First-principles data

crystal	symmetry	system	functional	result
C2 Sc1 Se2 Y3	P3m1	-	r2SCAN meta-GGA	energy above the ground-state hull 32 meV per atom; E_coh 5.96 eV/atom; density 5.30 g/cm3
SbTe4	P21/m	(001) surface	r2SCAN+rVV10	γ_surf 0.30 J m-2